Simulation summary

Q: What does r2SCAN give for SrY2Si3O10 (P-1) (remark: without LO-TO splitting)?
A: The maximum zone-center phonon frequency (no LO-TO splitting) is 1043 cm^-1.

Q: What does r2SCAN give for the RhBe(210) surface (Pm3̄m)?
A: The E_surf is 2.5 J m⁻².

Q: What does DD-RSH-CAM give for H in an interstitial position in AgCuS (Pnma)?
A: The (+/-) CTL above the VBM is 0.84 eV and the (+/-) CTL below the CBM is 0.51 eV.

Q: What does HSE06 give for Mg₂CdO₃ (I4/mmm) (in the Mg₂ZnO₃ lattice)?
A: The calculated E_gap is 3.2 eV.

Q: What does r2SCAN give for Y₆RuO₁₂ (R3̄)?
A: The E_f is -3.3 eV/atom.

Q: What does r2SCAN give for SrRh3Ge2 (P6/mmm)?
A: The number of 4d electrons per rhodium atom in filled states is 8.5, the centre of gravity of the occupied Rh 4d states with respect to the Fermi energy is -2.49 eV, the number of 4s electrons per germanium atom in filled states is 1.4, the centre of gravity of the occupied Ge 4s states with respect to the Fermi energy is -9.47 eV, the number of 4p electrons per germanium atom in filled states is 2.8 and the centre of gravity of the occupied Ge 4p states with respect to the Fermi energy is -3.82 eV.

Task: estimate the r²SCAN+rVV10 result for CdGeI₄ (C2/m).
Answer: number of 4d electrons per cadmium atom in filled states 10, barycentre of the filled part of the Cd 4d band referenced to the valence band edge Ev -8.24 eV, number of 4s electrons per germanium atom in filled states 2.0, barycentre of the filled part of the Ge 4s band referenced to the valence band edge Ev -6.42 eV, number of 4p electrons per germanium atom in filled states 1.9 and number of 5p electrons per iodine atom in filled states 5.3

Q: What does r2SCAN give for GdBiO₄ (C2/c) (remark: without LO-TO splitting)?
A: The maximum zone-center phonon frequency (no LO-TO splitting) is 632 cm^-1.

Q: What does r2SCAN give for MoNiRh (Imm2)?
A: The modulus of rigidity (G) is 118 GPa, the Young's modulus is 309 GPa, the Poisson ratio (ν) is 0.31, the density ρ is 10.8 g/cc, the bulk modulus is 273 GPa and the universal anisotropy is 1.0.

Q: What does r²SCAN, from the Fermi surface give for NbCoGe (Pnma)?
A: The average plasma frequency ωp is 1.53 eV.

Q: What does PBEsol+DMFT give for NbV₂Se₄Te₂ (P3m1) (in the NbMo₂Se₄Te₂ lattice)?
A: The largest persistent d-electron local moment in the paramagnet is 0.670 μ_B, the maximum instantaneous local moment of a d shell is 1.912 μ_B and the quasiparticle mass enhancement 1/Z is 1.427.

Task: estimate the r2SCAN result for BaIr2Ga3 (Cmcm).
Answer: C11 143 GPa, C12 93.1 GPa, C13 56.1 GPa, C22 169 GPa, C23 89.8 GPa and C33 253 GPa